Computed values

HSE06+D3 gives C₆H₆N₂O₂ [No. 33] (at 4 GPa) a longest N bond length in the first coordination shell of 1.345 Å and a volume change of -14.86 %.
r²SCAN+rVV10 predicts that R-3c AlF3(10-14) on Fm-3m Tl2PtCl6(110) has an interfacial work of separation of 0.527 J m-2, a shortest nearest-neighbor distance across the interface of 2.44 Å and an interfacial dipole of 1.71 eV.
HSE gives M'-yttrium tantalate a shortest center-to-vertex distance in the Ta coordination polyhedron of 1.864 Å and a longest Ta bond length in the first coordination shell of 2.190 Å.
r²SCAN+rVV10 gives PuAgRbSeS₂ [No. 11] a magnetisation μ_0M of 0.29 T and a spin polarization P at the Fermi energy of 63 %.
r²SCAN+rVV10 gives a sheet of Ga2TeSe [C2/m] (2 layers) a cleavage energy E_cl of 0.25 J m-2.
r²SCAN+rVV10 gives CdK₂GeTe₄ [No. 121] a mean Bader charge on potassium atoms of 0.79 e, a mean Bader charge on cadmium atoms of 0.60 e, a mean Bader charge on germanium atoms of 0.46 e and a mean Bader charge on tellurium atoms of -0.66 e.
r²SCAN+rVV10 gives C₅H₇FO₄ [No. 14] an E above hull of 251 meV atom⁻¹, a cohesive energy of 4.60 eV/atom and a calculated density of 1.73 g/cm^3.
TASK gives a (11-20) slab of Zn₃S₂Te [No. 156] (7.9 Å film) a valence band maximum below the vacuum level of 5.77 eV.
r²SCAN+U gives Fe₃Ni₂P₆TeO₂₄ [No. 146] a formation energy per atom of -2.03 eV/atom.
r²SCAN+rVV10 predicts that ScCeSb [No. 139] has a reflectance at a wavelength of 450 nm of 40 %, a reflectance at a wavelength of 550 nm of 33 %, a reflectance at a wavelength of 633 nm of 32 % and a reflectance at a wavelength of 650 nm of 32 %.
r²SCAN predicts that alpha-PbO2-type zinc fluoride has a C44 of 33.2 GPa, a C55 of 42.4 GPa and a C66 of 49.4 GPa.
r²SCAN+U shifted to the HSE06 gap predicts that ULi₇O₆ [No. 146] has a direct optical absorption onset E_onset at 1 μm⁻¹ of 5.68 eV, a theoretical E_onset − E_g of 1.65 eV, a direct optical absorption onset E_onset at 10 μm⁻¹ of 5.95 eV, an α_dir(589 nm) of 0.00 per μm and a η_max of an ideal 0.5 μm thick solar cell (direct transitions only) of 0.0 %.
GGA-PBEsol predicts that a (110) slab of Hf₃P [No. 82] (15.0 Å film) has a D(E) averaged from about 0.2 eV below to about 0.2 eV above E_F of 0.809 states/eV per atom.
HSE06+SOC predicts that Ca₃Si₂P₄ [No. 14] has a Seebeck coefficient S of the undoped material in its most conductive direction at 900 K of -502 μV K⁻¹ and an undoped Seebeck coefficient along the second-best conducting direction at 900 K of -291 μV K⁻¹.
r²SCAN predicts that Al₄Cu₃PtY₂ [No. 115] has a mean Bader charge on yttrium atoms of 1.72 e, a mean Bader charge on platinum atoms of -2.70 e, a mean Bader charge on copper atoms of -1.95 e and a mean Bader charge on aluminum atoms of 1.28 e.
r²SCAN gives Pt₃Ge₂ [No. 62] an elongation of the equilibrium morphology of 1.15, a flatness of the crystal's equilibrium form of 1.27, a dominant facet family's share of the equilibrium crystal shape (ECS) area of 22.9 %, an average surface energy of the equilibrium crystal shape of 1.21 J m-2, an energy of formation of a 5 nm nanocrystal of -0.283 eV/atom and a sphericity of the Wulff shape of 0.93.
r²SCAN predicts that CuAuSb3 [P-6c2] has a color coordinate L* of 90, a CIELAB a* (+ red, − green) of -1, a yellowness (b*) of 7 and a chroma C* of 7.
HSE06+SOC predicts that Sn₃SeS₂ [No. 164] has an equilibrium electron-hole pair density of the undoped crystal at 300 K of 9e+17 per cm³, an equilibrium electron-hole pair density of the undoped crystal at 600 K of 1.1e+19 per cm³ and an equilibrium electron-hole pair density of the undoped crystal at 900 K of 3.1e+19 per cm³.
HSE gives TiMnCsBr₆ [No. 5] a theoretical band gap of 2.61 eV.
r²SCAN predicts that barium hexafluoropalladate (BaPdF₆) [No. 148] has a distance between the nearest palladium and fluorine atoms of 1.91 Å and a distance between the nearest barium and fluorine atoms of 2.68 Å.
r²SCAN+rVV10 gives amorphous Se-Ga-Ge (29 at.% Ga and 13 at.% Ge, balance Se) (remark: a learned potential made the glass; its conductivities tend to be high) an amorphous limit of thermal conductivity (Cahill–Pohl) at 300 K of 0.38 W m⁻¹ K⁻¹, a Cahill-Pohl minimum thermal conductivity at high temperature of 0.39 W m⁻¹ K⁻¹, a v_L of 2.95 km s⁻¹ and a v_T of 1.66 km s⁻¹.
MACE-MPA-0 (machine-learned potential) gives AlCuNi [No. 74] a B_0 of 122 GPa.
r²SCAN predicts that FePd2Be3 [P4/mmm] (remark: the magnetic order is undecided) has a net spin moment of 0.38 Bohr magnetons per atom.
r²SCAN gives Ga₄Zn₅Mg₂ [No. 71] an average interband dielectric loss factor ε″ over the 800–2500 nm band of 80.
r²SCAN+rVV10 gives U₃CaRb₄S₁₂ [No. 229] a centroid of the occupied S 3p PDOS (E_VBM = 0) of -2.07 eV.
r²SCAN predicts that La2CoRhN [P4/mmm] has an average interband dielectric loss factor ε″ over the 800–2500 nm band of 31.
r²SCAN gives Al₂Pd₆Ti [No. 12] a number of electrons in occupied 3d states per Ti atom of 2.7, a Ti 3d-band center vs. E_F (occupied states) of -2.81 eV, a number of electrons in occupied 4d states per Pd atom of 9.3, a Pd 4d-band center vs. E_F (occupied states) of -3.37 eV, a number of electrons in occupied 3p states per Al atom of 2.2 and an Al 3p-band center vs. E_F (occupied states) of -3.62 eV.
r²SCAN predicts that HfMgB₄ [No. 71] has a ρλ figure of merit along the worst transport axis of 16.3 ×10⁻¹⁶ Ω m².
r²SCAN gives Sn₅Rh₃Ho₂ [No. 36] a PDOS(E_F) of holmium 5d orbitals per eV per atom of Ho of 0.46, a PDOS(E_F) of rhodium 4d orbitals per eV per atom of Rh of 0.36, a PDOS(E_F) of tin 5s orbitals per eV per atom of Sn of 0.040 and a PDOS(E_F) of tin 5p orbitals per eV per atom of Sn of 0.29.
r²SCAN predicts that CaTeO4 [P21/c] has a C11 of 161 GPa, a C12 of 85.7 GPa, a C13 of 69.6 GPa, a C22 of 203 GPa, a C23 of 95.2 GPa and a C33 of 280 GPa.
r²SCAN predicts that ZnNaCsS₂ [No. 15] (+3% uniaxial strain along [100]) has an electron effective mass m* of 0.28 m_0.
MACE-MPA-0+D3(BJ) (machine-learned potential) gives Au₂Ag₂TeSe [No. 35] a B_0 of 35 GPa.